Within HSE06, a barium-on-rubidium substitution in Ag4Rb2S3 (C2/m) is found to have a (+/0) charge transition level above the VBM of 0.92 eV and a (+/0) charge transition level below the CBM of 0.02 eV.

Within DD-RSH-CAM with spin-orbit coupling, ZrSi2O6 (C2/c) is found to have a calculated DD-RSH-CAM minimum direct gap minus fundamental gap of 0.11 eV.

Ir4MnSr2Ge3 (P-4m2) was studied in r²SCAN, where its electric field gradient V_zz at Sr equals 1.12 ×10²¹ V/m², its strontium electric field gradient (EFG) asymmetry parameter equals 0.64, its modulus of the strontium nuclear quadrupole coupling e²Qq/h equals 8.29 MHz, its highest nuclear quadrupole resonance frequency of strontium equals 1.33 MHz, its electric field gradient V_zz at Mn equals 1.39 ×10²¹ V/m² and its manganese electric field gradient (EFG) asymmetry parameter equals 0.00.

Within r²SCAN, K2HgNp3O12 (C2/m) is found to have a m_e* (DOS) of 19 m_e, a N_c at 300 K of 2.1e+21 cm^-3, an energy of the next same-spin conduction band above the lowest conduction band of 0.01 eV, an energy separation to the opposite-spin conduction band minimum of 0.02 eV, a hole density-of-states effective mass of 19 m_e and an effective valence band density of states (300 K) of 2.1e+21 cm^-3.

Within r²SCAN, AlFe6Ge (P4/mmm) is found to have a total magnetic moment per atom of 1.8 μB per atom.

GeTeI (P-1) was studied in GW (G0W0@r2SCAN), where its calculated bandgap equals 0.9 eV.

MnHg3Br8 (R-3m) was studied in HSE06, where its largest absolute integrated magnetization in any Mn atomic sphere equals 4.58 μ_B.

Holes in SrSnF4 (P4/nmm) was studied in r2SCAN + SOC, where its Seebeck coefficient S at T = 900 K and doping concentration 1e+18 cm⁻³ equals 820 uV/K, its Seebeck coefficient S at T = 900 K and doping concentration 1e+19 cm⁻³ equals 622 uV/K, its Seebeck coefficient S at T = 900 K and doping concentration 1e+20 cm⁻³ equals 423 uV/K and its Seebeck coefficient S at T = 900 K and doping concentration 1e+21 cm⁻³ equals 223 uV/K.

Hf3O3N2 (Cm) (at 300 K) was studied in r²SCAN, where its grain-interior phonon thermal conductivity parallel to a at 100 nm grain size equals 4.9 W m⁻¹ K⁻¹, its b-axis κ_ph within one 100 nm crystallite equals 8.2 W m⁻¹ K⁻¹ and its c-axis lattice thermal conductivity of a single 100 nm grain equals 8.0 W m⁻¹ K⁻¹.

CaCu (Pm-3m) was studied in PBEsol, where its atomic volume equals 21 Å³/atom.

Ni substituting for Cu (site 3 of 4) in Ag2Cu4Al (R3m) (6.25% Ni) was studied in PBEsol, where its lattice parameter a equals 2.724 Å, its lattice constant c equals 44.20 Å, its average distance from the dopant site to its 12 nearest neighbors equals 2.652 Å and its change in average atomic volume equals -0.319 %.

Within r²SCAN, Ba6Pd2AgAu (R3) is found to have a calculated band gap including spin-orbit coupling of 0.00 eV.

Experiment gives K0.75Rb0.25Cl (alloy, rock salt, Fm-3m) a density of 2.218 g/cm³ (300 K, X-ray density). K3RbCl4 (Pm-3m) was studied in r2SCAN+rVV10, where its energy above the convex hull equals 10 meV/atom, its cohesive energy E_c equals 3.38 eV per atom and its theoretical density equals 2.26 g/cm^3.

Within LDA, Ag2BeSiTe4 (I-4) (remark: doubtful) is found to have an electron effective mass of 0.10 m_e.

Within r2SCAN+U, vanadium dioxide(B) (C2/m) is found to have a V 3d PDOS per atom integrated over occupied states of 3.0, a normalized first moment of the occupied V 3d projected density of states about E_F of -4.08 eV, an O 2p PDOS per atom integrated over occupied states of 4.8 and a normalized first moment of the occupied O 2p projected density of states about E_F of -4.61 eV.

CaMg2BiN (P4/mmm) was studied in r²SCAN, where its imaginary part of the interband dielectric function at 0.5 eV equals 5.1, its imaginary part of the interband dielectric function at 0.75 eV equals 5.6, its imaginary part of the interband dielectric function at 1 eV equals 5.3, its imaginary part of the interband dielectric function at 1.25 eV equals 5.3, its imaginary part of the interband dielectric function at 1.5 eV equals 5.6 and its imaginary part of the interband dielectric function at 2 eV equals 5.9.

Zn2CaGeSi (I-4m2) was studied in PBEsol, where its minimum optical phonon frequency ω_min at the Γ point (imaginary modes negative) equals -45.98 cm⁻¹.

NpSrRa2O6 (P2_1/c) was studied in r2SCAN+U, where its energy above the convex hull equals 0.0 meV/atom and its theoretical density equals 8.13 g/cm^3.

PtIr2Mg3La3 (P-62m) was studied in r²SCAN, where its DOS(E_F) equals 0.48 per eV per atom.

AgIBr4 (C2/c) was studied in r2SCAN+rVV10, where its in-plane electron effective mass equals 0.81 m_e, its m_e* (DOS) equals 4.0 m_e, its N_c at 300 K equals 2e+20 cm^-3, its energy distance from the lowest conduction band to the next equals 0.00 eV, its effective mass of a hole (m*_h) equals 5.6 m_e and its m_h* (∥ layers) equals 5.0 m_e.

Within r²SCAN, an interstitial nitrogen atom in W5Nb (Cmmm) is found to have a relaxation volume Ω_rel of an interstitial nitrogen atom of 8.4 Å^3 and a ΔM_tot of the cell on adding one N atom of 0.00 μ_B.

Electrons in In4Se3 (Pnnm) was studied in r2SCAN + SOC (remark: The undoped crystal's own electrons and holes change the coefficient by 10 μV/K or more up to 10¹⁸ per cm³ at 600 K and up to 10¹⁹ at 900 K, and the second set's often at heavier doping and lower temperature too. Those values hang on the gap, and on giving electrons and holes the same relaxation time. r2SCAN usually makes a gap too narrow. HSE06 gives these bands a gap of 0.59 eV), where its Seebeck coefficient S at T = 900 K and doping concentration 1e+18 cm⁻³ equals -219 uV/K, its Seebeck coefficient S at T = 900 K and doping concentration 1e+19 cm⁻³ equals -256 uV/K and its Seebeck coefficient S at T = 900 K and doping concentration 1e+20 cm⁻³ equals -139 uV/K.

Within PBEsol+DMFT, VNbI6 (P-31m) (+1.5% uniaxial strain along [11-20]) is found to have a largest lasting magnetic moment of any d shell in the paramagnetic regime of 2.853 μ_B and a maximum short-time (τ = 0) d-shell moment of 3.049 μ_B.

Within HSE06, BiInO2 (R-3m) is found to have a calculated bandgap of 0.0 eV.